DFT results

V$_2$P$_3$O$_{10}$ [P2$_1$/m] by r2SCANh → theoretical smallest valence-to-conduction band separation at the same k-point 1.64 eV, crystal density 3.40 g/cm3, E$_{compound}$ − E$_{competing}$ phases 19 meV per atom
CoFeAlS4 [P4122] by HSE06 → theoretical smallest valence-to-conduction band separation at the same k-point 2.16 eV
Ca$_6$SnO$_8$ [Fm$\bar{3}$m] by HSE06 → theoretical smallest valence-to-conduction band separation at the same k-point 4.92 eV
Cs$_2$Pb(SO$_4$)$_2$ [R$\bar{3}$m] by r2SCAN → theoretical smallest valence-to-conduction band separation at the same k-point 5.01 eV, theoretical E$_g$ (with SOC) 4.06 eV
AlCrS$_3$ [Cmc2$_1$] by HSE06 → theoretical smallest valence-to-conduction band separation at the same k-point 2.44 eV
Cs$_2$AgVS$_4$ [Fddd], lattice parameters and atomic positions from r2SCAN+rVV10 by DD-RSH-CAM with spin-orbit coupling → theoretical smallest valence-to-conduction band separation at the same k-point 3.86 eV
Ti₂MnNiLi₂O₈ [C2/m, no. 12] by HSE06 → theoretical smallest valence-to-conduction band separation at the same k-point 2.79 eV
GdHfF$_7$ [P2$_1$] by HSE06 → theoretical smallest valence-to-conduction band separation at the same k-point 9.20 eV, theoretical E$_g$ (with SOC) 8.90 eV